DFT results

At the r2SCAN and HSE06 level, Cu1 Ho2 O14 S2 Te2 [P-1] shows a highest polar longitudinal optical phonon frequency of 1252 cm^-1.

According to DFT (r2SCAN), NaY(PO4)F [C2/m] has a highest polar longitudinal optical phonon frequency of 1177 cm^-1.

At the r2SCAN+U and HSE06 level, potassium hexachloromanganate(IV) [Fm-3m] shows a highest polar longitudinal optical phonon frequency of 373 cm^-1.

At the r2SCAN and r2SCAN+rVV10 level, Cs1 Te3 Y1 Zn1 [Cmcm] shows a highest polar longitudinal optical phonon frequency of 203 cm^-1.

At the DFT (r2SCAN) level, beta-indium(III) sulfide shows a highest polar longitudinal optical phonon frequency of 360 cm^-1.

According to r2SCAN and PBEsol, Gd2 O1 Se2 [Pnma] has a highest polar longitudinal optical phonon frequency of 481 cm^-1.

At the r2SCAN+U and HSE06 level, B2 Mn1 O6 Sr1 [R-3] shows a highest polar longitudinal optical phonon frequency of 1379 cm^-1.

According to DFT (r2SCAN), F1 Lu1 S1 [R-3m] has a highest polar longitudinal optical phonon frequency of 355 cm^-1.